PBEsol, harmonic, on the crystal relaxed again in that predicts that Rb2ZrF6 [P-3m1] has a highest phonon at Γ with LO-TO splitting of 573 cm⁻¹.